1. GaAlN2 in P3m1: DFT (PBE) conventional cell volume 45.05 Å³, number of formula units Z 1
2. rhombohedral Li2Ti(BO3)2 in No. 148: HSE06 hybrid DFT conventional cell volume (hexagonal axes, 33 atoms) 294.7 Å³
3. tetragonal Sc4YN5 in No. 139: DFT (PBE) conventional cell volume 245.2 Å³, number of formula units Z 2
4. tetragonal BaSrZr2O6 in No. 123: DFT (PBEsol) conventional cell volume 143.7 Å³, number of formula units Z 1
5. Ni2CuMg3 in P-3m1: mBEEF conventional cell volume (Z = 1) 84.55 Å³, volume per atom 14.09 Å³
6. monoclinic RbSi2As2 in No. 12: r2SCAN meta-GGA conventional cell volume 517.8 Å³, number of formula units Z 4
7. rhombohedral LiSbS3 in No. 161: PET-OMAD-S (machine-learned potential) conventional cell volume (hexagonal axes, Z = 6) 596.4 Å³, volume per atom 19.88 Å³
8. monoclinic K2SrTi10O22 in No. 8: r2SCANh conventional cell volume (Z = 2) 872.9 Å³, volume per atom 12.47 Å³
9. tetragonal LaO2 in No. 141: DFT (PBEsol) conventional cell volume 241.0 Å³, number of formula units Z 4
10. orthorhombic Fe3PdB2 in No. 42: PET-OMat-S (machine-learned potential) conventional cell volume (24 atoms) 238.1 Å³, volume per atom 9.920 Å³
11. trigonal SrSbAsO6 in No. 162: OFR2 conventional cell volume 244.4 Å³, number of formula units Z 2
12. rhombohedral Mg5S3Te2 in No. 160: PET-OMat-S (machine-learned potential) conventional cell volume (hexagonal axes) 818.0 Å³, number of formula units Z 3, volume per atom 27.27 Å³
13. Y8Ru4N3 in P4mm: r2SCAN+rVV10 conventional cell volume (Z = 1) 284.7 Å³, volume per atom 18.98 Å³
14. ZrFe4Al in F-43m: r2SCAN meta-GGA conventional cell volume 326.2 Å³, number of formula units Z 4
15. B2 TmCd: B3LYP conventional cell volume 51.58 Å³, number of atoms in the cell 2, volume per atom 25.79 Å³
16. In3Al2P4Sb in R3m: HSE06 hybrid DFT conventional cell volume (hexagonal axes, 30 atoms) 758.6 Å³